{"formula": "ThCI", "sg": "No. 12", "xc": "r²SCAN+rVV10", "magnetic moment [μB per formula unit]": 0.00}